First-principles data

Compound & Space group & Theory & Logarithmic derivative of the magnetic moment with respect to volume & Inverse volume compressibility [GPa] \\
\hline
Hf$_2$Mn$_3$Al & P6$_3$/mmc & r²SCAN & 1.42 & 95.5 \\